DFT results

| Crystal | Symmetry | Method | Free-carrier plasma energy without interband screening [eV] | Lowest principal unscreened plasma frequency [eV] | Lowest volume plasmon energy E_p [eV] | Solar absorptivity of the opaque material [%] | Light transmittance τ_v of a 10 nm layer [%] | Width of the photon-energy range with hyperbolic dispersion [eV] |
|---|---|---|---|---|---|---|---|---|
| HfRh2 | Pnma | r²SCAN | 2.51 | 2.23 | 10.60 | 43 | 22 | 0.00 |